DFT results

Calculations on VRuFePt [Pmmm, no. 47] with WC (remark: doubtful) yield a net moment of 1.78 μB/formula unit.
Calculations on Sc₂ReOs₅B₂ [P4/mbm, no. 127] with r2SCAN meta-GGA yield a magnetic moment of 0.00 μB/formula unit.
Calculations on YBiSnTe₄ [P2₁/m, no. 11] with r2SCAN+rVV10 yield a total magnetic moment per formula unit of 0.00 Bohr magnetons.
Calculations on CsBaSb [Pnma, no. 62] with r2SCAN+rVV10 yield a net magnetic moment of 0.00 μB per formula unit.
With DFT (PBEsol), we obtain for LaScCo₂C₂ [P2₁, no. 4] a total spin moment per formula unit of 0.00 μB.
With r2SCAN meta-GGA, we obtain for LiGdCuI5 [I-4] a total magnetic moment of 0.00 μB per formula unit.
With DFT-LDA, we obtain for NiFeSe₂ [P-4m2, no. 115] (remark: not the ground state) a magnetic moment of 1.25 μB/formula unit.
Calculations on potassium thioarsenate [Pnma, no. 62] with HSE06 hybrid DFT yield a magnetic moment per formula unit of 0.00 μB.